{"compound": "bixbyite-type Al₂O₃", "method": "r2SCAN", "CBM effective mass [m0]": 0.40}
{"compound": "P4₂/mnm TiO₂(100) covered by Cmc2₁ Al₄CO₄(010)", "method": "r²SCAN+rVV10", "work of separation per unit area [J m⁻²]": 1.34, "shortest film–substrate distance [Å]": 1.80, "interface dipole Δ [eV]": 0.610}
{"compound": "zinc-blende GaAs", "space_group": "F-43m", "system": "Si on As's site next to Te on As's site", "method": "HSE06", "binding energy (positive means attraction) for Fermi level at the valence band maximum [eV]": 0.29, "binding energy (positive means attraction) for Fermi level in the middle of the gap [eV]": 0.29, "binding energy (positive means attraction) for Fermi level at the conduction band minimum [eV]": 0.29, "binding energy (positive means attraction) for neutral defects [eV]": 1.64}
{"compound": "Ti₃Sn₇O₂₀ (titanium tin oxide)", "space_group": "Cmmm", "system": "evaluated at temperature T = 300 K", "method": "r2SCAN", "a-axis κph within one 100 nm crystallite [W/(m·K)]": 9.6, "b-axis κph within one 100 nm crystallite [W/(m·K)]": 9.1, "lattice thermal conductivity κL of an individual 100 nm crystallite along the c axis [W/(m·K)]": 9.3}
{"compound": "Tl2Hg2ZrCl6", "space_group": "C2/m", "method": "r²SCAN+rVV10", "ΔHf [eV/atom]": -1.39}
{"compound": "ScPdAs (scandium palladium arsenide)", "space_group": "Pnma", "method": "r2SCAN", "C_abs/V of a small sphere in water (400–700 nm) [μm²/μm³]": 11, "C_abs/V of a small sphere in water (700–1350 nm) [μm²/μm³]": 2.7}
{"compound": "Sr2AuIn7", "space_group": "P4mm", "method": "r2SCAN", "reflectance at a wavelength of 450 nm [%]": 63, "reflectance at a wavelength of 550 nm [%]": 62, "reflectance at a wavelength of 633 nm [%]": 61, "reflectance at a wavelength of 650 nm [%]": 61}
{"compound": "Rb₃(B₁₂H₁₂)Cl", "space_group": "R-3m", "system": "hole transport", "method": "r²SCAN with spin–orbit coupling", "remark": "The holes are so heavy that they may hop rather than move in bands, which the calculation assumes", "thermopower at 300 K for a doping level of 1e+18 cm⁻³ [uV/K]": 749, "thermopower at 300 K for a doping level of 1e+19 cm⁻³ [uV/K]": 550, "thermopower at 300 K for a doping level of 1e+20 cm⁻³ [uV/K]": 353, "thermopower at 300 K for a doping level of 1e+21 cm⁻³ [uV/K]": 161}
{"compound": "K₂LiAlH₆ (potassium lithium aluminum hydride)", "space_group": "Fm-3m", "system": "(001)-plane biaxial strain: +0.8%", "method": "r2SCAN", "static dielectric constant": 9.2}
{"compound": "CdF₂·2H₂O", "space_group": "C2/m", "method": "r²SCAN+rVV10", "hole effective mass at 18° from [10−1] [m0]": 2.9, "hole effective mass at 17° from [101] [m0]": 3.8, "hole effective mass along b [m0]": 7.9}
{"compound": "Tl₃ThF₇ (thallium thorium fluoride)", "space_group": "Cm", "method": "r2SCAN", "hole band mass in a direction inclined at 7° to [001] [m0]": 1.8, "hole effective mass along b [m0]": 5.4, "hole mass 7° off the bc-plane normal [m0]": 12}
{"compound": "Fm-3m PbSe(110) on Fm-3m Rb2TeCl6(110)", "method": "r²SCAN+rVV10", "work of separation per unit area [J m⁻²]": 0.459, "shortest film–substrate distance [Å]": 2.51, "interface dipole Δ [eV]": -0.587}
{"compound": "tetragonal Cu₂HgI₄", "system": "-1.5% uniaxial strain parallel to [001]", "method": "r2SCAN", "wavenumber of the lowest-lying optical phonon at the Brillouin zone centre (negative if imaginary) [cm^-1]": 36.98}
{"compound": "SrAlAuS₃ (strontium aluminum gold sulfide)", "space_group": "Cmcm", "method": "LDA", "remark": "doubtful: it includes the strain energy of another functional's geometry", "ΔHf [eV/atom]": -1.13}
{"compound": "Ba₂GeO₂S₂", "space_group": "P2₁/m", "method": "r²SCAN shifted to the HSE06 gap", "direct absorption onset at α = 1 μm⁻¹ [eV]": 4.72, "calculated absorption onset energy minus bandgap [eV]": 0.71, "direct absorption onset at α = 10 μm⁻¹ [eV]": 5.08, "absorption coefficient at 589 nm from direct transitions [per μm]": 0.00, "limiting efficiency of a 0.5-micrometre-thick solar cell based on the direct absorption spectrum [%]": 0.0}
{"compound": "Ba4CuRe2O12", "space_group": "C2/m", "method": "r2SCAN", "on-site magnetic moment m_Cu [Bohr magnetons]": 0.69}
{"compound": "Pt-Ag compound Pt₃Ag₂", "space_group": "P-3m1", "method": "PBEsol", "electrical resistivity at 300 K [μΩ-cm]": 8.4}
{"compound": "Ba₂TiGe₂O₈", "space_group": "Cmm2", "method": "PBEsol", "ΔHf [eV/atom]": -2.53}
{"compound": "NbS₂ (niobium sulfide)", "space_group": "P6₃mc", "method": "r²SCAN+rVV10", "minimum niobium–sulfur bond distance d_min [Å]": 2.48}
{"compound": "C₄H₄N₄O", "space_group": "P2₁/c", "method": "r²SCAN+rVV10", "energy above the ground-state hull [meV/atom]": 506, "atomisation energy per atom [eV/atom]": 4.64, "density ρ [g/cm³]": 1.48}
{"compound": "Lu₄BiP₃ (lutetium bismuth phosphide)", "space_group": "I4/mmm", "method": "r²SCAN+rVV10", "cell volume per atom [Å³ per atom]": 23.0}
{"compound": "HfZr8Co2", "space_group": "P-1", "method": "r2SCAN", "N_5d(EF) of Hf in states/(eV·Hf atom)": 0.90, "N_4d(EF) of Zr in states/(eV·Zr atom)": 0.83, "N_3d(EF) of Co in states/(eV·Co atom)": 0.59}
{"compound": "4H-SiC", "space_group": "P63mc", "system": "vanadium (V, which isn't a vacancy) on Si's site next to interstitial F", "method": "HSE06", "total magnetic moment in charge state +2 [Bohr magnetons]": 0, "total magnetic moment in charge state +1 [Bohr magnetons]": 1, "total magnetic moment in charge state 0 [Bohr magnetons]": 0, "total magnetic moment in charge state -1 [Bohr magnetons]": 1, "total magnetic moment in charge state -2 [Bohr magnetons]": 2}
{"compound": "o'-P₂O₅", "space_group": "Pnma", "method": "r²SCAN+rVV10", "maximum phonon wavenumber [cm^-1]": 1415, "ωLO,max at Γ [cm^-1]": 1415, "average phonon frequency [cm^-1]": 576, "equivalent Debye temperature for the first phonon frequency moment [K]": 1106, "largest gap in the phonon spectrum [cm^-1]": 147, "zero-point energy [meV/atom]": 107.2, "expt.": "P2O5 (amorphous): Debye temperature = 307 K (from elastic constants)"}